Computed values

| Compound | Space group | Case | Method | VBM depth below vacuum [eV] |
|---|---|---|---|---|
| NaO3PbRb | #63 | (110) face | r2SCAN | 4.53 |
| NpTeO5 | - | sheet | PBEsol | 5.57 |
| F6MgRh | #148 | (0001) face, outermost layer Mg, subsurface 3 F, from the bulk band edges | r2SCAN | 8.74 |
| BaMnO2 | P3121 | (01-12) surface | r2SCAN | 3.38 |
| BeTe2Zn | #115 | (112) face | r²SCAN+rVV10 | 5.45 |
| B2InO6Sc | #148 | (10-14) face, outermost layer 2 O, subsurface ScInB2O2, from the bulk band edges | HSE06 | 8.39 |
| Na3VF6 | P21/c | (010) surface, ending in F over F, from the bulk band edges | r²SCAN+U | 5.82 |
| antifluorite disodium telluride | - | (331) face, outermost layer Na, subsurface Te, from the bulk band edges | r²SCAN+rVV10 | 4.80 |
| I3K2Rb | #164 | (11-20) face, 12.6 Å thick film | HSE06 | 5.94 |
| S7Sn2Sr3 | #55 | (100) face | r²SCAN+rVV10 | 5.86 |
| Bi2Ca2O5 | #2 | (100) face, outermost layer Bi, subsurface O, from the bulk band edges | HSE06 | 5.00 |
| AsBBaF10 | #62 | (001) face, outermost layer a half-occupied layer of F, subsurface 2 F, As, a half-occupied layer of F and 2 F, from the bulk band edges | HSE06 | 11.23 |
| PbSnTe2 | #166 | (0001) face, outermost layer a half-occupied layer of Sn, subsurface Te, from the bulk band edges | HSE06 | 4.34 |
| Ga4Sb2SeSn | #121 | (101) face, outermost layer Sb, subsurface Ga and Sn, from the bulk band edges | r²SCAN+rVV10 | 4.72 |
| ordered SnSe0.5Te0.5 | - | sheet, biaxially strained in plane by +1.2% | HSE12 | 4.48 |
| Ag2AlInTe4 | #82 | (101) face, outermost layer Ag, subsurface Te, from the bulk band edges | r²SCAN+rVV10 | 5.24 |